crystal  space group  case  functional  surface semilocal ionisation energy [eV]  surface semilocal electron affinity [eV]
CdSnSbAs  Cc  (010) surface, atoms: as cut  r²SCAN+rVV10  4.89  4.82